Computed values

crystal & space group & functional & result \\
\hline
tetragonal WIr & P4/mmm, tetragonal & PET-OMAD-S (machine-learned potential) & lowest Γ-point phonon frequency excluding acoustic modes (imaginary reported as negative) 124.8 cm^-1; mean coefficient of linear thermal expansion at T = 300 K 5.474 10⁻⁶/K; linear thermal expansion coefficient perpendicular to the c axis at 300 K 4.101 10⁻⁶/K; linear expansion coefficient α∥c at 300 K 8.221 10⁻⁶/K; macroscopic Grüneisen parameter at 300 K 2.027; CP(T = 300 K) 48.48 J/(mol K) \\
rhombohedral Ti2V2CN3 & R-3m, rhombohedral & PBEsol+DMFT & γ 21.272 mJ/(mol K²) \\
CrTi5N6 & C2/m & r²SCAN & ΔE_hull 26 meV per atom; cohesive energy 6.37 eV atom⁻¹; DOS at the Fermi level 0.32 per eV per atom; Sommerfeld parameter γ from the bare DOS at EF 9.0 mJ/(mol K²); ρ_calc 5.53 g/cm³ \\
rhombohedral Hf3RuC2N2 & R-3m, rhombohedral & PBEsol+DMFT & γ 6.672 mJ/(mol K²) \\